ZnGe0.125Si0.875P2 (space group I-42d), random-alloy phase by DFT-HSE06 => E_c(k ≈ (0.14, 0, 1)) − E_VBM 2.04 eV
orthorhombic PtSi2 (space group Pnnm) by DFT-r2SCAN => ρ × λ (worst axis) 24.2 ×10⁻¹⁶ Ω m²